Simulation summary

At the r2SCAN+rVV10 shifted to the HSE06 gap level, LaYSe3 in Pmmn shows a computed onset above band gap of 0.33 eV, an onset of direct absorption at 10 per μm of 2.78 eV, a direct absorption at 589 nm of 2.6 per μm and an efficiency of an ideal solar cell 0.5 μm thick by direct absorption of 20.7 %.
At the r2SCAN+rVV10 shifted to the HSE06 gap level, Ag1 Br6 Pu1 Tl1 in P-31c, No. 163 shows a computed onset above band gap of 0.13 eV, an onset of direct absorption at 10 per μm of 3.70 eV, a direct absorption at 589 nm of 1.8 per μm and an efficiency of an ideal solar cell 0.5 μm thick by direct absorption of 28.2 %.
According to r2SCAN shifted to the HSE06 gap + SOC, Cs3 Sc2 Te6 Y1 in C2/m, No. 12 has a computed onset above band gap of 0.67 eV, an onset of direct absorption at 10 per μm of 2.39 eV, a direct absorption at 589 nm of 1.6 per μm and an efficiency of an ideal solar cell 0.5 μm thick by direct absorption of 13.0 %.
According to r2SCAN shifted to the HSE06 gap, Li2 Pb3 Pu1 S6 in C2/m, No. 12 has a computed onset above band gap of 0.25 eV, an onset of direct absorption at 10 per μm of 2.01 eV, a direct absorption at 589 nm of 13 per μm and an efficiency of an ideal solar cell 0.5 μm thick by direct absorption of 25.9 %.
At the r2SCAN+rVV10 shifted to the HSE06 gap level, F6 I1 Sb1 Se6 in P2/c, No. 13 shows a computed onset above band gap of 0.06 eV, an onset of direct absorption at 10 per μm of 2.37 eV, a direct absorption at 589 nm of 0.00 per μm and an efficiency of an ideal solar cell 0.5 μm thick by direct absorption of 15.3 %.
At the r2SCAN shifted to the HSE06 gap level, H5 Os1 Y1 in Cmcm, No. 63 shows a computed onset above band gap of 0.08 eV, an onset of direct absorption at 10 per μm of 2.66 eV, a direct absorption at 589 nm of 0.00 per μm and an efficiency of an ideal solar cell 0.5 μm thick by direct absorption of 10.0 %.
At the r2SCAN+rVV10 shifted to the HSE06 gap level, I1 Pb1 Se1 Tl1 in R3m, No. 160 shows a computed onset above band gap of 0.64 eV, an onset of direct absorption at 10 per μm of 2.56 eV, a direct absorption at 589 nm of 5.0 per μm and an efficiency of an ideal solar cell 0.5 μm thick by direct absorption of 17.7 %.
At the r2SCAN+rVV10 shifted to the HSE06 gap level, Ag2 Ba2 S2 Se1 in C2/m, No. 12 shows a computed onset above band gap of 0.20 eV, an onset of direct absorption at 10 per μm of 2.83 eV, a direct absorption at 589 nm of 0.40 per μm and an efficiency of an ideal solar cell 0.5 μm thick by direct absorption of 17.2 %.
At the r2SCAN+rVV10 shifted to the HSE06 gap level, Br2 Cl2 Pt1 in Cmmm, No. 65 shows a computed onset above band gap of 0.35 eV, an onset of direct absorption at 10 per μm of 2.16 eV, a direct absorption at 589 nm of 5.8 per μm and an efficiency of an ideal solar cell 0.5 μm thick by direct absorption of 19.5 %.
According to r2SCAN shifted to the HSE06 gap, As1 Cu1 Se3 Sn1 in P21/m, No. 11 has a computed onset above band gap of 0.07 eV, an onset of direct absorption at 10 per μm of 1.38 eV, a direct absorption at 589 nm of 69 per μm and an efficiency of an ideal solar cell 0.5 μm thick by direct absorption of 23.4 %.
At the r2SCAN shifted to the HSE06 gap level, F7 K2 Te1 in C2/c, No. 15 shows a computed onset above band gap of 0.10 eV, an onset of direct absorption at 10 per μm of 1.70 eV, a direct absorption at 589 nm of 0.00 per μm and an efficiency of an ideal solar cell 0.5 μm thick by direct absorption of 5.1 %.
At the r2SCAN+rVV10 shifted to the HSE06 gap level, Cu1 La1 Te2 in P21/c, No. 14 shows a computed onset above band gap of 0.77 eV, an onset of direct absorption at 10 per μm of 1.75 eV, a direct absorption at 589 nm of 17 per μm and an efficiency of an ideal solar cell 0.5 μm thick by direct absorption of 7.9 %.
At the r2SCAN+rVV10 shifted to the HSE06 gap level, CsAu2AsS4 in I222 shows a computed onset above band gap of 0.44 eV, an onset of direct absorption at 10 per μm of 2.97 eV, a direct absorption at 589 nm of 0.00 per μm and an efficiency of an ideal solar cell 0.5 μm thick by direct absorption of 10.4 %.
At the r2SCAN+rVV10 shifted to the HSE06 gap level, ScSbSe3 in P21/m shows a computed onset above band gap of 0.60 eV, an onset of direct absorption at 10 per μm of 2.34 eV, a direct absorption at 589 nm of 3.3 per μm and an efficiency of an ideal solar cell 0.5 μm thick by direct absorption of 17.3 %.
At the r2SCAN+rVV10 shifted to the HSE06 gap level, Al2 Hg1 S1 Te3 in P1, No. 1 shows a computed onset above band gap of 0.10 eV, an onset of direct absorption at 10 per μm of 2.73 eV, a direct absorption at 589 nm of 0.86 per μm and an efficiency of an ideal solar cell 0.5 μm thick by direct absorption of 19.1 %.
At the r2SCAN shifted to the HSE06 gap level, Ac1 O6 Ra2 Ru1 in R-3, No. 148 shows a computed onset above band gap of 0.50 eV, an onset of direct absorption at 10 per μm of 3.12 eV, a direct absorption at 589 nm of 0.00 per μm and an efficiency of an ideal solar cell 0.5 μm thick by direct absorption of 4.6 %.
According to r2SCAN shifted to the HSE06 gap, Ag1 Ca1 F6 Mg1 in P42nm, No. 102 has a computed onset above band gap of 0.00 eV, an onset of direct absorption at 10 per μm of 3.24 eV, a direct absorption at 589 nm of 0.00 per μm and an efficiency of an ideal solar cell 0.5 μm thick by direct absorption of 3.4 %.
According to r2SCAN+U shifted to the HSE06 gap, Mn1 O6 Sr2 Ti1 in P4/mmm, No. 123 has a computed onset above band gap of 0.49 eV, an onset of direct absorption at 10 per μm of 3.26 eV, a direct absorption at 589 nm of 0.00 per μm and an efficiency of an ideal solar cell 0.5 μm thick by direct absorption of 5.5 %.
According to r2SCAN+rVV10 shifted to the HSE06 gap, Dy3 Rb4 Sc1 Se8 in R-3m, No. 166 (remark: 4f levels left out) has a computed onset above band gap of 0.60 eV, an onset of direct absorption at 10 per μm of 3.42 eV, a direct absorption at 589 nm of 0.00 per μm and an efficiency of an ideal solar cell 0.5 μm thick by direct absorption of 4.1 %.
According to r2SCAN+rVV10 shifted to the HSE06 gap, Rb3AcU2Te6 in C2/m has a computed onset above band gap of 0.34 eV, a direct absorption at 589 nm of 3.8 per μm and an efficiency of an ideal solar cell 0.5 μm thick by direct absorption of 21.2 %.
At the r2SCAN shifted to the HSE06 gap level, Ca2 Na3 S6 Ta1 in C2/m, No. 12 shows a computed onset above band gap of 0.31 eV, an onset of direct absorption at 10 per μm of 2.86 eV, a direct absorption at 589 nm of 0.00 per μm and an efficiency of an ideal solar cell 0.5 μm thick by direct absorption of 7.9 %.
According to r2SCAN shifted to the HSE06 gap, O3 Ru1 Sr1 in Cmcm, No. 63 has a computed onset above band gap of 0.03 eV, a direct absorption at 589 nm of 10 per μm and an efficiency of an ideal solar cell 0.5 μm thick by direct absorption of 23.0 %.
At the r2SCAN+rVV10 shifted to the HSE06 gap level, Hg2SeBrCl in C2/m shows a computed onset above band gap of 0.25 eV, an onset of direct absorption at 10 per μm of 2.99 eV, a direct absorption at 589 nm of 0.00 per μm and an efficiency of an ideal solar cell 0.5 μm thick by direct absorption of 10.4 %.
At the r2SCAN+rVV10 shifted to the HSE06 gap level, CrSeI in Cmcm shows a computed onset above band gap of 0.17 eV, an onset of direct absorption at 10 per μm of 1.20 eV, a direct absorption at 589 nm of 6.6 per μm and an efficiency of an ideal solar cell 0.5 μm thick by direct absorption of 25.8 %.